DFT results

According to r²SCAN, Zr2Be2Sb (space group R-3m) has a cell volume (hexagonal axes, Z = 3) of 268.9 Å³. According to HSE06, Ir4P4TeS3 (space group R3, #146) has a cell volume (hexagonal axes) of 570.7 Å³ and a number of formula units Z of 3. According to r²SCAN+rVV10, Ru2InSb5 (space group C2/m) has a cell volume of 815.0 Å³ and a number of atoms in the cell of 32. At the r²SCAN level, Mn2HfAs2 (space group I4/mmm, #139) shows a cell volume (10 atoms) of 147.5 Å³. At the r²SCAN level, MoZrN (space group P4/nmm, #129) shows a cell volume (6 atoms) of 80.76 Å³. At the HSE06 level, YAuSi (space group P-62m) shows a cell volume (9 atoms) of 176.0 Å³ and a volume per atom of 19.56 Å³. According to GGA-PBE, kagome Fe3Sn2 (space group R-3m) has a cell volume (hexagonal axes, 30 atoms) of 487.2 Å³ and a volume per atom of 16.24 Å³. At the MS2 level, PbOsTaLi (space group F-43m, #216) shows a cell volume of 257.6 Å³, a number of formula units Z of 4 and a volume per atom of 16.10 Å³.